Simulation summary

ferrous pseudobrookite (FeTi2O5), gap: own, wavelength: 589, thickness: 500 by r2SCAN+U with independent particles and r2SCAN+U's gap, at long wavelengths -> long-wave refractive index by independent particles 2.345, long-wave birefringence by independent particles 0.154